Calculated properties

r²SCAN+rVV10 with HSE06 band edges gives the WC-type MoP(10-11)/rhombohedral IrF₃(0001) interface (remark: this method failed a lab check: a barrier's change between two metals on one substrate) an electron injection barrier of 2.01 eV and a hole injection barrier of 1.22 eV.